Simulation summary

We ran DFT-PBEsol on Hf2Al [I4/mcm] and found that its volume of the unit cell is 237.3 Å³ and its number of formula units Z is 4.
When LaAlGe [I4₁md] is calculated with DFT-PBE, the conventional cell volume is 284.8 Å³ and the number of atoms in the cell is 12.
When Sc₃In₂N₅ [R-3m] is calculated with BEEF-vdW, the cell volume V (hexagonal axes, 30 atoms) is 365.9 Å³.
We ran r²SCAN+D3(BJ) on CaO₄Br₂ [Ccce] and found that its cell volume (Z = 4) is 434.6 Å³.
We ran DFT-PBEsol on Li3TaTe4 [P-43m] and found that its cell volume V (8 atoms) is 276.2 Å³.
When NbCo [Cmcm] is calculated with DFT-r2SCAN, the unit cell volume is 114.9 Å³ and the number of formula units Z is 4.
When NaTl2Ag3S3 [P63/mmc] is calculated with r²SCAN+rVV10, the unit cell volume is 400.7 Å³ and the number of atoms in the cell is 18.
We ran DFT (LDA) on galena (PbS) and found that its unit cell volume is 199.6 Å³, its number of formula units Z is 4 and its volume per atom is 24.95 Å³.
We ran DFT-r2SCAN on La2Cu4AuSn3 [P-4m2] and found that its volume of the conventional unit cell is 209.1 Å³ and its number of formula units Z is 1.
We ran r²SCAN+rVV10 on NaAc₂O₂ [I4/mmm] and found that its volume of the unit cell is 315.6 Å³, its number of atoms in the cell is 10 and its volume per atom is 31.56 Å³.
We ran r²SCAN+rVV10 on BiCdO2Cl [P21/m] and found that its unit-cell volume is 185.3 Å³, its number of formula units Z is 2 and its volume per atom is 18.53 Å³.
When Mg₅CdS₆ [P31m] is calculated with PBEsol+D3, the cell volume (Z = 1) is 274.6 Å³ and the volume per atom is 22.88 Å³.
When MnFe₂ZnN [P4/mmm] is calculated with DFT-HSE06, the cell volume V (Z = 1) is 59.57 Å³ and the volume per atom is 11.91 Å³.
When RbLi₂AsCl₆ [R-3] is calculated with DFT-r2SCAN, the unit-cell volume (hexagonal axes, Z = 3) is 822.3 Å³.
When KNaGa₂Cl₈ [R-3] is calculated with r²SCAN+rVV10, the unit cell volume (hexagonal axes) is 939.2 Å³ and the number of atoms in the cell is 36.
We ran DFT-HSE06 on In₃AlP₄ [Pm] and found that its unit cell volume (8 atoms) is 194.2 Å³ and its volume per atom is 24.27 Å³.
When FePt2Ni [P4/mmm] is calculated with DFT-PBE, the volume of the unit cell (4 atoms) is 54.76 Å³.
We ran DFT-PBE on SrAu2 [Imma] and found that its unit cell volume (12 atoms) is 305.6 Å³ and its volume per atom is 25.47 Å³.
We ran DFT (LDA) on MgLiCuGeSTe₃ [P1] and found that its volume of the conventional unit cell (8 atoms) is 205.1 Å³ and its volume per atom is 25.64 Å³.
We ran PET-OMat-S (machine-learned potential) on Cs₂HgCl [Cmcm] and found that its unit-cell volume (16 atoms) is 794.9 Å³.
When CeIn₃Cl₆ [P2₁/c] is calculated with r²SCAN+U, the volume of the conventional unit cell is 653.4 Å³ and the number of atoms in the cell is 20.
We ran DFT-r2SCAN on NiAgB₂Cl₈ [P-3m1] and found that its unit cell volume (12 atoms) is 264.0 Å³.
We ran r²SCAN+SOC on WMoPd₄ [P4/mmm] and found that its conventional cell volume is 89.92 Å³ and its number of formula units Z is 1.
When ScO(OH) [R3m] is calculated with DFT-r2SCAN, the unit cell volume (hexagonal axes) is 126.6 Å³, the number of atoms in the cell is 12 and the volume per atom is 10.55 Å³.